DFT results

compound, symmetry, functional, energy of the lowest plasmon for the best-conducting or the mean polarisation [eV]
tetragonal Ga6IrBa, P4/mmm, "r2SCAN, for the best-conducting or the mean polarisation", 12.81